Within PBEsol+DMFT, Re2MoS5Se (space group Cm) is found to have a maximum dynamically screened moment of a d shell in the paramagnetic state of 0.022 μ_B and a largest instantaneous d-shell moment m$_{inst}$ of 1.723 μ_B.

rhombohedral Ag$_{2}$MnSeO$_{6}$ (space group R3) (constrained to the Ag$_{2}$MnTeO$_{6}$ lattice) was studied in PBEsol+DMFT, where its maximum dynamically screened moment of a d shell in the paramagnetic state equals 3.004 μ_B and its largest instantaneous d-shell moment m$_{inst}$ equals 3.198 μ_B.

rhombohedral MnBiO (space group R$\bar{3}$m) was studied in PBEsol+DMFT, where its maximum dynamically screened moment of a d shell in the paramagnetic state equals 4.713 μ_B and its largest instantaneous d-shell moment m$_{inst}$ equals 4.745 μ_B.

orthorhombic Cu$_{3}$NbS$_{2}$Te$_{2}$ (space group Cmm2) was studied in PBEsol+DMFT, where its maximum dynamically screened moment of a d shell in the paramagnetic state equals 0.000 μ_B and its largest instantaneous d-shell moment m$_{inst}$ equals 1.702 μ_B.

tetragonal IrPd$_{8}$ (space group I4/mmm) was studied in PBEsol+DMFT, where its maximum dynamically screened moment of a d shell in the paramagnetic state equals 0.081 μ_B, its largest instantaneous d-shell moment m$_{inst}$ equals 0.743 μ_B and its QP mass enhancement equals 1.111.

Within PBEsol+DMFT, VB4 (space group C2/m) is found to have a maximum dynamically screened moment of a d shell in the paramagnetic state of 0.192 μ_B, a largest instantaneous d-shell moment m$_{inst}$ of 1.758 μ_B and a QP mass enhancement of 1.210.

Within PBEsol+DMFT, tetragonal Fe$_{5}$Ga$_{2}$Si (space group I4/mmm) (biaxial ε$_{∥}$ = -1.5%, (001) plane) is found to have a maximum dynamically screened moment of a d shell in the paramagnetic state of 2.079 μ_B and a largest instantaneous d-shell moment m$_{inst}$ of 2.435 μ_B.

Within PBEsol+DMFT, Ni substituting for Fe in Nb2FePd (space group P4/mmm) (12.5% Ni) is found to have a maximum dynamically screened moment of a d shell in the paramagnetic state of 0.497 μ_B and a largest instantaneous d-shell moment m$_{inst}$ of 1.822 μ_B.

Within PBEsol+DMFT, CaNiCuSi2 (space group I-4m2) is found to have a maximum dynamically screened moment of a d shell in the paramagnetic state of 0.064 μ_B, a largest instantaneous d-shell moment m$_{inst}$ of 0.962 μ_B and a QP mass enhancement of 1.110.

Within PBEsol+DMFT, trigonal Fe$_{2}$Pt$_{7}$ (space group P$\bar{3}$1m) ([0001] axis strained uniaxially by +0.5%) is found to have a maximum dynamically screened moment of a d shell in the paramagnetic state of 2.823 μ_B and a largest instantaneous d-shell moment m$_{inst}$ of 2.977 μ_B.

tetragonal FeAlSn (space group I4mm) (constrained to the FeAlGe lattice) was studied in PBEsol+DMFT, where its maximum dynamically screened moment of a d shell in the paramagnetic state equals 0.610 μ_B, its largest instantaneous d-shell moment m$_{inst}$ equals 1.664 μ_B and its QP mass enhancement equals 2.298.

rhombohedral WVC$_{2}$ (space group R$\bar{3}$m) was studied in PBEsol+DMFT, where its maximum dynamically screened moment of a d shell in the paramagnetic state equals 0.200 μ_B, its largest instantaneous d-shell moment m$_{inst}$ equals 1.764 μ_B and its QP mass enhancement equals 1.160.

rhombohedral LaPdCuGa (space group R3m) was studied in PBEsol+DMFT, where its maximum dynamically screened moment of a d shell in the paramagnetic state equals 0.019 μ_B, its largest instantaneous d-shell moment m$_{inst}$ equals 0.720 μ_B and its QP mass enhancement equals 1.005.

Mg2RuGa (space group P63/mmc) was studied in PBEsol+DMFT, where its maximum dynamically screened moment of a d shell in the paramagnetic state equals 0.075 μ_B, its largest instantaneous d-shell moment m$_{inst}$ equals 1.335 μ_B and its QP mass enhancement equals 1.098.

orthorhombic TaVSn (space group Imma) was studied in PBEsol+DMFT, where its maximum dynamically screened moment of a d shell in the paramagnetic state equals 0.285 μ_B, its largest instantaneous d-shell moment m$_{inst}$ equals 1.897 μ_B and its QP mass enhancement equals 1.189.

ZrSnMoO6 (space group Cm) was studied in PBEsol+DMFT, where its maximum dynamically screened moment of a d shell in the paramagnetic state equals 1.771 μ_B and its largest instantaneous d-shell moment m$_{inst}$ equals 2.165 μ_B.

Within PBEsol+DMFT, cubic Mn$_{2}$CoSn (space group F$\bar{4}$3m) ([111] axis strained uniaxially by +2.4%) is found to have a maximum dynamically screened moment of a d shell in the paramagnetic state of 3.584 μ_B and a largest instantaneous d-shell moment m$_{inst}$ of 3.729 μ_B.

trigonal Mn$_{3}$NbZn$_{8}$ (space group P3m1) was studied in PBEsol+DMFT, where its maximum dynamically screened moment of a d shell in the paramagnetic state equals 3.594 μ_B and its largest instantaneous d-shell moment m$_{inst}$ equals 3.697 μ_B.

Within PBEsol+DMFT, rhombohedral FeCu$_{2}$Au (space group R$\bar{3}$m) is found to have a maximum dynamically screened moment of a d shell in the paramagnetic state of 2.379 μ_B and a largest instantaneous d-shell moment m$_{inst}$ of 2.651 μ_B.

LaMnRuP2 (space group I-4m2) was studied in PBEsol+DMFT, where its maximum dynamically screened moment of a d shell in the paramagnetic state equals 0.537 μ_B, its largest instantaneous d-shell moment m$_{inst}$ equals 1.997 μ_B and its QP mass enhancement equals 1.345.

Within PBEsol+DMFT, trigonal VMo$_{2}$Se$_{2}$Te$_{4}$ (space group P3m1) is found to have a maximum dynamically screened moment of a d shell in the paramagnetic state of 0.810 μ_B, a largest instantaneous d-shell moment m$_{inst}$ of 1.959 μ_B and a QP mass enhancement of 1.661.

Within PBEsol+DMFT, Nb substituting for Si in Ni2SiO4 (space group Fd-3m) (1 in 4) is found to have a maximum dynamically screened moment of a d shell in the paramagnetic state of 1.879 μ_B and a largest instantaneous d-shell moment m$_{inst}$ of 1.912 μ_B.

orthorhombic CaCu$_{2}$O$_{3}$ (space group Pmmn) ([100] axis strained uniaxially by +3%) was studied in PBEsol+DMFT, where its maximum dynamically screened moment of a d shell in the paramagnetic state equals 0.827 μ_B and its largest instantaneous d-shell moment m$_{inst}$ equals 0.932 μ_B.

Within PBEsol+DMFT, the (001) surface of SrCoGe2O6 (space group C2/c) (7.9 Å film) is found to have a maximum dynamically screened moment of a d shell in the paramagnetic state of 2.938 μ_B and a largest instantaneous d-shell moment m$_{inst}$ of 2.951 μ_B.

trigonal FeNiAs (space group P31m) was studied in PBEsol+DMFT (remark: not the ground state), where its maximum dynamically screened moment of a d shell in the paramagnetic state equals 1.763 μ_B and its largest instantaneous d-shell moment m$_{inst}$ equals 2.328 μ_B.

hexagonal Ti$_{4}$ZnInO$_{2}$ (space group P$\bar{6}$m2) (biaxial ε$_{∥}$ = +1.2%, (10$\bar{1}$0) plane) was studied in PBEsol+DMFT, where its maximum dynamically screened moment of a d shell in the paramagnetic state equals 0.249 μ_B, its largest instantaneous d-shell moment m$_{inst}$ equals 1.644 μ_B and its QP mass enhancement equals 1.298.

Within PBEsol+DMFT, monoclinic FeSe$_{4}$ (space group C2/m) (constrained to the RuSe$_{4}$ lattice) is found to have a maximum dynamically screened moment of a d shell in the paramagnetic state of 0.583 μ_B, a largest instantaneous d-shell moment m$_{inst}$ of 1.693 μ_B and a QP mass enhancement of 1.593.

Within PBEsol+DMFT, monoclinic Pt$_{6}$Ni$_{2}$Al(100) surface (space group C2/m) (8.1 Å thin film) is found to have a maximum dynamically screened moment of a d shell in the paramagnetic state of 0.819 μ_B and a largest instantaneous d-shell moment m$_{inst}$ of 1.065 μ_B.

cubic MnGa$_{4}$ (space group Im$\bar{3}$m) was studied in PBEsol+DMFT, where its maximum dynamically screened moment of a d shell in the paramagnetic state equals 0.660 μ_B and its largest instantaneous d-shell moment m$_{inst}$ equals 1.986 μ_B.

Within PBEsol+DMFT, orthorhombic AgNi$_{5}$ (space group Pmmm) is found to have a maximum dynamically screened moment of a d shell in the paramagnetic state of 0.387 μ_B, a largest instantaneous d-shell moment m$_{inst}$ of 1.045 μ_B and a QP mass enhancement of 2.486.

Within PBEsol+DMFT, rhombohedral TaIrCoAl (space group R3m) (biaxial ε$_{∥}$ = -1%, (110) plane) is found to have a maximum dynamically screened moment of a d shell in the paramagnetic state of 1.605 μ_B and a largest instantaneous d-shell moment m$_{inst}$ of 1.889 μ_B.

Within PBEsol+DMFT, orthorhombic TlNiO$_{3}$(001) surface (space group Pnma) (10.4 Å thin film) is found to have a maximum dynamically screened moment of a d shell in the paramagnetic state of 0.956 μ_B and a largest instantaneous d-shell moment m$_{inst}$ of 1.421 μ_B.